First-principles data

- BaAg4Zn2 in I4/mmm: r²SCAN E_above_hull 86 meV per atom, E_coh per atom 2.46 eV per atom, DOS at the Fermi level 0.30 per eV per atom, γ_band 4.97 mJ/(mol K²), theoretical density 8.18 g cm⁻³
- hexagonal CHfNbS in #187: PBEsol+DMFT Sommerfeld constant 3.436 mJ/(mol K²)
- cubic intermetallic WFe2Be in #225: r²SCAN E_above_hull 225 meV per atom, E_coh per atom 5.17 eV per atom, DOS at the Fermi level 0.34 per eV per atom, γ_band 3.24 mJ/(mol K²), theoretical density 10.79 g cm⁻³, formation enthalpy with spin-orbit coupling 0.113 eV per atom
- tetragonal intermetallic Cu3AgZn4 in #123: r²SCAN E_above_hull 41 meV per atom, E_coh per atom 2.62 eV per atom, DOS at the Fermi level 0.24 per eV per atom, γ_band 4.48 mJ/(mol K²), theoretical density 8.78 g cm⁻³
- trigonal AsBaMnO6 in #149: r2SCAN+U E_above_hull 121 meV per atom, DOS at the Fermi level 0.14 per eV per atom, γ_band 3.06 mJ/(mol K²), theoretical density 4.90 g cm⁻³
- Ca2MgTe3 in P-3m1: PBEsol Cp at 300 K 147.78 J/(mol K), entropy at 298.15 K 242.58 J/(mol K), n_avg (long-wavelength limit, mean over directions) 2.725, ne − no 0.005
- rhombohedral BeHf6I12 (beryllium hafnium iodide) in #148, element: Be: a learned potential, harmonic, on a structure that the potential relaxed and DFT didn't ω_upper/ω_lower of the lowest phonon gap (MLIP, 1 if none) 1.08, vibrational zero-point energy calculated with a machine learning force field 24.3 meV per atom, vibrational entropy at 298 K from a machine-learning potential 830 J/(mol K), centroid of the Be partial VDOS from a machine-learned force field (MLFF) 651 1/cm, rms displacement of Be along one axis at 298 K from a machine-learned potential 0.100 angstrom
- monoclinic Ag2MgS4Si in #7: r2SCAN+rVV10, harmonic, at constant volume r2SCAN harmonic phonon heat capacity at 298 K 175.2 J/(mol K)
- haydeeite (Cl2Cu3H6MgO6): r2SCAN+rVV10 entropy of lattice vibrations at 50 K 22 J/(mol K), entropy of lattice vibrations at 100 K 79 J/(mol K), entropy of lattice vibrations at 200 K 193 J/(mol K), entropy of lattice vibrations at 298 K 290 J/(mol K), entropy of lattice vibrations at 600 K 515 J/(mol K), entropy of lattice vibrations at 1000 K 706 J/(mol K)
- rhombohedral intermetallic BaNiIrCu in #160: r²SCAN E_above_hull 38 meV per atom, E_coh per atom 4.55 eV per atom, DOS at the Fermi level 0.42 per eV per atom, γ_band 4.00 mJ/(mol K²), theoretical density 8.94 g cm⁻³, formation enthalpy with spin-orbit coupling -0.123 eV per atom
- hexagonal intermetallic Y10Mg3Ni in #194: r²SCAN E_above_hull 19 meV per atom, E_coh per atom 3.74 eV per atom, DOS at the Fermi level 1.03 per eV per atom, γ_band 34.0 mJ/(mol K²), theoretical density 4.12 g cm⁻³
- cubic intermetallic BaSrMgSn in #216: r²SCAN E_above_hull 147 meV per atom, E_coh per atom 2.65 eV per atom, DOS at the Fermi level 0.22 per eV per atom, γ_band 2.08 mJ/(mol K²), theoretical density 4.20 g cm⁻³, formation enthalpy with spin-orbit coupling -0.455 eV per atom
- rhombohedral intermetallic CdNi in #166: PBEsol+DMFT Sommerfeld constant 7.226 mJ/(mol K²)
- tetragonal intermetallic LaPt2Al9 in #141: r²SCAN E_above_hull 75 meV per atom, E_coh per atom 4.59 eV per atom, DOS at the Fermi level 0.27 per eV per atom, γ_band 7.8 mJ/(mol K²), theoretical density 6.26 g cm⁻³, formation enthalpy with spin-orbit coupling -0.612 eV per atom
- trigonal Cs3KCd2F9 (cesium potassium cadmium fluoride) in #164: r²SCAN E_above_hull 2 meV per atom, E_coh per atom 3.48 eV per atom, DOS at the Fermi level 0.27 per eV per atom, γ_band 9.6 mJ/(mol K²), theoretical density 4.81 g cm⁻³
- triclinic Cu3MgV4O14 (copper magnesium vanadium oxide) in #1: r2SCAN+U+rVV10, quasi-harmonic to first order, at constant pressure, with the electrons' part, if any constant-pressure heat capacity Cp at 300 K calculated with r2SCAN+U 403 J/(mol K)
- tetragonal intermetallic Ba2PdGa7 in #115: r²SCAN E_above_hull 22 meV per atom, E_coh per atom 3.35 eV per atom, DOS at the Fermi level 0.47 per eV per atom, γ_band 11.1 mJ/(mol K²), theoretical density 6.54 g cm⁻³
- hexagonal intermetallic Mg3Ir2PtIn3 in #189: r²SCAN E_above_hull 82 meV per atom, E_coh per atom 4.01 eV per atom, DOS at the Fermi level 0.42 per eV per atom, γ_band 8.91 mJ/(mol K²), theoretical density 10.4 g cm⁻³, formation enthalpy with spin-orbit coupling -0.404 eV per atom
- rhombohedral intermetallic Pd3Au2Zn2 in #166: r²SCAN E_above_hull 85 meV per atom, E_coh per atom 3.47 eV per atom, DOS at the Fermi level 0.28 per eV per atom, γ_band 4.69 mJ/(mol K²), theoretical density 12.41 g cm⁻³, formation enthalpy with spin-orbit coupling -0.316 eV per atom
- tetragonal intermetallic CeGdPt6 in #123: r²SCAN E_above_hull 0.0 meV per atom, E_coh per atom 6.28 eV per atom, DOS at the Fermi level 0.43 per eV per atom, γ_band 8.08 mJ/(mol K²), theoretical density 17.29 g cm⁻³, formation enthalpy with spin-orbit coupling -0.979 eV per atom
- tetragonal Cu2NiS4Si in #121: PBEsol+DMFT (remark: not the ground state) Sommerfeld constant 28.888 mJ/(mol K²)
- tetragonal triiron boride (Fe3B) in #82: r²SCAN average atomic volume at 300 K 10.00 Å³ per atom, crystal density (300 K) 7.40 g cm⁻³, static bulk modulus B0 196 GPa, modulus of hydrostatic compression at a temperature of 0 K 192 GPa, modulus of hydrostatic compression at a temperature of 300 K 188 GPa, isobaric heat capacity at 300 K 87.2 J/(mol K); vs measured: density 7.3 g/cm³ (tetragonal)
- Pd2PtCu6 in C2/m: r²SCAN E_above_hull 15 meV per atom, E_coh per atom 4.26 eV per atom, DOS at the Fermi level 0.29 per eV per atom, γ_band 6.12 mJ/(mol K²), theoretical density 11.41 g cm⁻³, formation enthalpy with spin-orbit coupling -0.115 eV per atom
- monoclinic C3Si3Ti4W2 in #15: r²SCAN E_above_hull 81 meV per atom, E_coh per atom 6.59 eV per atom, DOS at the Fermi level 0.47 per eV per atom, γ_band 13.2 mJ/(mol K²), theoretical density 7.38 g cm⁻³, formation enthalpy with spin-orbit coupling -0.626 eV per atom